Calculated properties

Within r2SCAN with HSE06 band edges, a magnesium-for-gallium substitution in gallium aluminum phosphide GaAlP$_2$ (R3m) is found to have an E(0/-) - E$_{VBM}$ of 0.07 eV and an E$_{CBM}$ - E(0/-) of 2.19 eV.
N on O's site in Ga7AlO12 (P-1) (site 2i at 0.29 0.06 0.28) was studied in r2SCAN with HSE06 band edges, where its E(+/0) - E$_{VBM}$ equals 1.16 eV, its E$_{CBM}$ - E(+/0) equals 3.22 eV, its E(0/-) - E$_{VBM}$ equals 1.86 eV and its E$_{CBM}$ - E(0/-) equals 2.52 eV.
Within HSE06, an oxygen vacancy in spinel dimagnesium silicate is found to have an E(2+/+) - E$_{VBM}$ of 3.10 eV, an E$_{CBM}$ - E(2+/+) of 3.88 eV, an E(+/0) - E$_{VBM}$ of 3.46 eV, an E$_{CBM}$ - E(+/0) of 3.52 eV, an E(0/-) - E$_{VBM}$ of 6.76 eV and an E$_{CBM}$ - E(0/-) of 0.22 eV.
A silicon-for-gallium substitution in luzonite-type InGa$_3$As$_4$ was studied in HSE06 (remark: further charges may be stable), where its E(+/0) - E$_{VBM}$ equals 1.00 eV and its E$_{CBM}$ - E(+/0) equals 0.00 eV.
Within HSE06, a chromium-for-zinc substitution in bismuth zinc vanadium oxide BiZn$_2$VO$_6$ (P$\bar{1}$) (2i position, fractional coordinates 0.28, 0.39, 0.67) is found to have an E(0/-) - E$_{VBM}$ of 3.24 eV and an E$_{CBM}$ - E(0/-) of 0.81 eV.
A cadmium vacancy in CdAl$_4$As$_4$Se (R3m) was studied in HSE06 (remark: further charges may be stable), where its E(-/2-) - E$_{VBM}$ equals 1.01 eV and its E$_{CBM}$ - E(-/2-) equals 1.23 eV.
Within DD-RSH-CAM, hydrogen at an interstitial site in InSbS (C2/m) is found to have an E(+/-) - E$_{VBM}$ of 1.09 eV.
Cu on Si's site in amorphous La2Si2O7 (mean over sites) was studied in r2SCAN (remark: the same calculation in HSE06 failed its lab check; a learned potential made the glass), where its E(-/2-) - E$_{VBM}$ equals 1.55 eV and its E(2-/3-) - E$_{VBM}$ equals 2.98 eV.
Within r2SCAN+rVV10 with HSE06 band edges, the selenium self-interstitial in Ag$_3$VSe$_3$S (R3m) is found to have an E(0/-) - E$_{VBM}$ of 0.73 eV.
Within HSE06, Sr on Cs's site in CsMgH3 (R-3m) (site 6c at 0 0 0.21) (remark: further charges may be stable) is found to have an E(+/0) - E$_{VBM}$ of 3.59 eV and an E$_{CBM}$ - E(+/0) of 0.09 eV.
Within DD-RSH-CAM, an arsenic-for-oxygen substitution in C-type dysprosium(III) oxide (remark: further charges may be stable; 4f levels left out) is found to have an E(3+/+) - E$_{VBM}$ of 3.21 eV, an E$_{CBM}$ - E(3+/+) of 3.70 eV, an E(+/-) - E$_{VBM}$ of 4.44 eV and an E$_{CBM}$ - E(+/-) of 2.47 eV.
An erbium vacancy in cesium erbium zinc selenide CsErZnSe$_3$ (Cmcm) was studied in r2SCAN+rVV10 with HSE06 band edges (remark: further charges may be stable; 4f levels left out), where its E(+/-) - E$_{VBM}$ equals 0.72 eV, its E$_{CBM}$ - E(+/-) equals 2.33 eV, its E(2-/3-) - E$_{VBM}$ equals 1.62 eV and its E$_{CBM}$ - E(2-/3-) equals 1.43 eV.
Within r2SCAN with HSE06 band edges, Tl on Pb's site in tetragonal PbTiO3 (P4mm) (remark: further charges may be stable) is found to have an E(+/-) - E$_{VBM}$ of 0.67 eV and an E$_{CBM}$ - E(+/-) of 2.39 eV.
A bromine-for-selenium substitution in mercury beryllium selenide HgBeSe$_2$ (I$\bar{4}$2d) was studied in r2SCAN with HSE06 band edges, where its E(+/0) - E$_{VBM}$ equals 1.85 eV and its E$_{CBM}$ - E(+/0) equals 0.01 eV.
F on O's site in cubic Y2O3 (Ia-3) was studied in PBE0, where its E(+/-) - E$_{VBM}$ equals 5.47 eV.
An iron-for-aluminum substitution in silver cadmium aluminum sulfide AgCd$_2$AlS$_4$ (I$\bar{4}$2m) was studied in DD-RSH-CAM, where its E(0/-) - E$_{VBM}$ equals 1.95 eV and its E$_{CBM}$ - E(0/-) equals 1.18 eV.
Within r2SCAN+rVV10 with HSE06 band edges, a tellurium-on-mercury antisite in magnesium mercury telluride Mg$_2$HgTe$_3$ (Cc) is found to have an E(2+/+) - E$_{VBM}$ of 0.31 eV, an E$_{CBM}$ - E(2+/+) of 1.76 eV, an E(+/0) - E$_{VBM}$ of 0.63 eV, an E$_{CBM}$ - E(+/0) of 1.45 eV, an E(0/-) - E$_{VBM}$ of 1.51 eV and an E$_{CBM}$ - E(0/-) of 0.56 eV.
Interstitial H in Ba2YGaTe5 (Cmc21) was studied in r2SCAN+rVV10 with HSE06 band edges (remark: further charges may be stable), where its E(+/-) - E$_{VBM}$ equals 0.99 eV and its E$_{CBM}$ - E(+/-) equals 0.09 eV.
A tellurium-for-antimony substitution in barium silver antimonide BaAgSb (P6$_3$/mmc) was studied in HSE06, where its E(+/0) - E$_{VBM}$ equals 0.51 eV and its E$_{CBM}$ - E(+/0) equals 0.00 eV.
A tantalum-for-germanium substitution in Ge$_4$Se$_3$S (P$\bar{1}$) (2i position, fractional coordinates 0.24, 0.62, 0.62) was studied in DD-RSH-CAM, where its E(-/2-) - E$_{VBM}$ equals 1.38 eV and its E$_{CBM}$ - E(-/2-) equals 0.07 eV.
The hydrogen self-interstitial in Li$_2$(OH)I (Pnma) was studied in r2SCAN with HSE06 band edges, where its E(+/-) - E$_{VBM}$ equals 3.30 eV and its E$_{CBM}$ - E(+/-) equals 2.15 eV.
An iron-for-zinc substitution in stannite CuZn$_2$GaSe$_4$ (I$\bar{4}$2m) was studied in DD-RSH-CAM, where its E(+/0) - E$_{VBM}$ equals 0.03 eV and its E$_{CBM}$ - E(+/0) equals 2.40 eV.
Be vacancy in MgBeSn2P4 (I-4) was studied in HSE06, where its E(2+/+) - E$_{VBM}$ equals 0.45 eV, its E$_{CBM}$ - E(2+/+) equals 1.43 eV, its E(+/0) - E$_{VBM}$ equals 0.69 eV, its E$_{CBM}$ - E(+/0) equals 1.18 eV, its E(0/2-) - E$_{VBM}$ equals 1.08 eV and its E$_{CBM}$ - E(0/2-) equals 0.79 eV.
Within HSE06, a fluorine-for-selenium substitution in Ag$_2$SnSeS$_2$ (Cmc2$_1$) is found to have an E(+/0) - E$_{VBM}$ of 0.66 eV, an E$_{CBM}$ - E(+/0) of 0.39 eV, an E(0/-) - E$_{VBM}$ of 0.70 eV and an E$_{CBM}$ - E(0/-) of 0.34 eV.
Within r2SCAN+rVV10 with HSE06 band edges, the strontium self-interstitial in strontium calcium phosphide Sr$_2$CaP$_2$ (Ibam) (remark: further charges may be stable) is found to have an E(2+/0) - E$_{VBM}$ of 1.60 eV and an E$_{CBM}$ - E(2+/0) of 0.36 eV.
Within r2SCAN with HSE06 band edges, N on S's site in Mg2GeS4 (Pnma) (site 4c at 0.41 0.25 0.28) is found to have an E(0/-) - E$_{VBM}$ of 0.86 eV and an E$_{CBM}$ - E(0/-) of 2.63 eV.
A hydrogen vacancy in C$_{32}$H$_{22}$F$_{10}$N$_2$O$_6$ (P$\bar{1}$) (2i position, fractional coordinates 0.26, 0.74, 0.36) was studied in HSE06 (remark: further charges may be stable), where its E(+/0) - E$_{VBM}$ equals 0.48 eV and its E$_{CBM}$ - E(+/0) equals 3.06 eV.
Nd on Ca's site in Ca3AlP3 (Pnma) (site 4c at 0.07 0.25 0.1) was studied in r2SCAN with HSE06 band edges (remark: 4f levels left out), where its E(+/0) - E$_{VBM}$ equals 1.54 eV and its E$_{CBM}$ - E(+/0) equals 0.02 eV.
S on O's site in amorphous SiO2 (mean over sites) was studied in r2SCAN (remark: the same calculation in HSE06 failed its lab check; a learned potential made the glass), where its E(2+/+) - E$_{VBM}$ equals -0.19 eV, its E(+/0) - E$_{VBM}$ equals 0.58 eV, its E(0/-) - E$_{VBM}$ equals 6.47 eV and its E(2+/0) - E$_{VBM}$ equals 0.20 eV.
Within DD-RSH-CAM, P on Si's site in K-phase YSiO2N (C2/c) (site 8f at 0.08 0.17 0.63) (remark: By its imaginary polar vibration the perfect crystal would distort at 0 K, and these numbers are for the undistorted form) is found to have an E(+/-) - E$_{VBM}$ of 5.50 eV and an E$_{CBM}$ - E(+/-) of 1.61 eV.
Tm on Zn's site in MgZn3O4 (Cm) (site 2a at 0.25 0 0.91) was studied in HSE06 (remark: 4f levels left out), where its E(+/0) - E$_{VBM}$ equals 3.02 eV and its E$_{CBM}$ - E(+/0) equals 0.05 eV.
Within HSE06, a lead-for-bismuth substitution in orthorhombic bismuth orthovanadate is found to have an E(+/-) - E$_{VBM}$ of 0.89 eV and an E$_{CBM}$ - E(+/-) of 2.84 eV.